First-principles data

Within r²SCAN+rVV10, LiSrAs (P-6m2) is found to have a total moment μ_tot of 0.00 μB per formula unit.
Within PBE+D2, CrFeBP (Pmn21) (remark: another spin order may be lower) is found to have a total moment μ_tot of 1.93 μB per formula unit.